When ScHf2Ta4Nb8 in I4/m is calculated with r2SCAN, the volume is 18.8 Å³/atom.
We ran r2SCAN on MnFe2Co3 in P4/mmm and found that its volume is 11.5 Å³/atom.
When SiGe in P4122 is calculated with PET-MAD-S 1.6 (machine-learned potential), the volume is 21.4 Å³/atom.
When Ga4Cr2O9 in P-3c1 is calculated with r2SCAN+U, the volume is 9.7 Å³/atom.
We ran r2SCAN on TlAg23S8F8 in P1 and found that its volume is 18.1 Å³/atom.
When Al4SiGeS10 in P1 is calculated with r2SCAN, the volume is 24.1 Å³/atom.
When SnGe4Pb in Imm2 (at 3 GPa) is calculated with r2SCAN, the volume is 26.3 Å³/atom.
We ran r2SCAN+rVV10 on Sb2B3N3TeI in P321 and found that its volume is 21.3 Å³/atom.